Task: estimate the r²SCAN result for NiCo3Si4 (R3, rhombohedral).
Answer: cell volume V (hexagonal axes, 24 atoms) 255.3 Å³

Q: What does r²SCAN give for Ca2IrPtN2 (Pmmm)?
A: The unit-cell volume is 101.1 Å³ and the number of atoms in the cell is 6.